Calculated properties

We ran PBEsol on stannite-type CuInMn2Se4 (No. 121) ([110] axis strained uniaxially by +0.5%) and found that its theoretical band gap is 0.79 eV.
We ran LDA (VWN) on BrCl2In (No. 1) and found that its theoretical band gap is 2.85 eV.